Computed values

* Mn3WO8 in P2: DFT (PBEsol) (remark: not the ground state) unit cell volume (Z = 1) 119.7 Å³
* Ca4 Fe1 Sc1 in Pnma: DFT (PBE) cell volume V 764.9 Å³, number of atoms in the cell 24